DFT results

According to r2SCAN meta-GGA, rhombohedral tetraaluminium tricarbide has a hole Fröhlich mass of 1.7 m_0 and a me* (Fröhlich model) of 0.41 m_0.
According to r2SCAN meta-GGA, bütschliite K2Ca(CO3)2 has a hole Fröhlich mass of 2.5 m_0 and a me* (Fröhlich model) of 0.92 m_0.
According to r2SCAN meta-GGA, Cd4TeSe3 in Pmm2 has a hole Fröhlich mass of 0.55 m_0 and a me* (Fröhlich model) of 0.092 m_0.